Simulation summary

| Crystal | Symmetry | Theory | Remark | Result |
|---|---|---|---|---|
| α-V$_2$O$_5$ | Pmmn, no. 59 | DFT-HSE06 | doubtful: it relaxed to a cell whose proportions differ from the given one's by over 8% | unit cell volume (Z = 2) 193.4 Å³; volume per atom 13.81 Å³ |
| hexagonal GaGe | P6$_3$/mmc, no. 194 | DFT-r2SCAN | - | unit cell volume (4 atoms) 77.76 Å³; volume per atom 19.44 Å³ |
| orthorhombic LiSr$_2$Si$_3$ | Fddd, no. 70 | DFT-r2SCAN | - | unit cell volume (Z = 16) 2303 Å³; volume per atom 23.99 Å³ |
| Ca2MnNbO6 | P21/c | DFT-PBE | - | unit cell volume (20 atoms) 236.2 Å³ |
| triclinic Ga$_8$Al$_8$As$_8$P$_7$N | P1, no. 1 | r2SCANh | - | unit cell volume 663.4 Å³; number of formula units Z 1 |
| orthorhombic BiInO$_3$ | Pnma, no. 62 | r2SCANh | - | unit cell volume 272.2 Å³; number of formula units Z 4 |
| trigonal TiNbB | P3m1, no. 156 | vdW-DF-cx | - | unit cell volume 42.33 Å³; number of formula units Z 1; volume per atom 14.11 Å³ |
| tetragonal ZrCuSn$_2$ | P4/nmm, no. 129 | DFT-r2SCAN | - | unit cell volume 160.6 Å³; number of atoms in the cell 8 |
| c-Zr$_3$N$_4$ | - | PET-OMat-S (machine-learned potential) | - | unit cell volume (Z = 4) 312.4 Å³ |
| orthorhombic NaLiSO$_4$ | Pnma, no. 62 | DFT-r2SCAN | - | unit cell volume 329.0 Å³; number of atoms in the cell 28; volume per atom 11.75 Å³ |
| monoclinic Ti$_2$NbCl$_3$ | C2/m, no. 12 | r2SCAN+D4 | - | unit cell volume 470.6 Å³; number of formula units Z 4 |
| triclinic Ru$_3$As$_2$P$_{10}$ | P1, no. 1 | SevenNet-l3i5 (machine-learned potential) | - | unit cell volume (15 atoms) 245.8 Å³; volume per atom 16.39 Å³ |
| rhombohedral CaMgTi$_2$O$_6$ | R3, no. 146 | DFT-HSE06 | - | unit cell volume (hexagonal axes) 331.3 Å³; number of formula units Z 3 |
| TiNbAs | P4/nmm | DFT-PBEsol | - | unit cell volume (Z = 2) 96.19 Å³ |
| beta-tin Si | I4$_1$/amd, no. 141 | GFN1-xTB (tight binding) | - | unit cell volume 67.26 Å³; number of atoms in the cell 4 |
| trigonal CsK$_2$Cl$_3$ | P$\bar{3}$m1, no. 164 | vdW-DF-cx | - | unit cell volume (Z = 1) 207.0 Å³; volume per atom 34.51 Å³ |
| PbNbCSn | P3m1 | rev-vdW-DF2 | - | unit cell volume (Z = 3) 263.1 Å³; volume per atom 21.93 Å³ |
| tetragonal Li$_8$BiMg$_{48}$Sc$_7$O$_{64}$ | I4/mmm, no. 139 | DFT-r2SCAN | - | unit cell volume (Z = 2) 2427 Å³ |
| tetragonal YOI | P4/nmm, no. 129 | vdW-DF-cx | - | unit cell volume 139.1 Å³; number of formula units Z 2 |
| monoclinic CuHg$_8$As$_8$P$_7$ | Cm, no. 8 | r2SCAN+rVV10 | - | unit cell volume 1103 Å³; number of formula units Z 2; volume per atom 22.98 Å³ |
| monoclinic In$_5$GaSe$_6$ | Cm, no. 8 | PBE+D3(BJ) | - | unit cell volume 684.1 Å³; number of atoms in the cell 24 |
| monoclinic NaS | C2/m, no. 12 | PBEsol+D3 | - | unit cell volume (8 atoms) 160.2 Å³; volume per atom 20.03 Å³ |
| Ru4Ni4Ge3Si5 | Pm | DFT-PBEsol | - | unit cell volume 208.6 Å³; number of formula units Z 1 |
| tetragonal Sc$_4$Zr$_2$In$_2$ON | I4/mmm, no. 139 | DFT-HSE06 | - | unit cell volume 353.3 Å³; number of atoms in the cell 20; volume per atom 17.67 Å³ |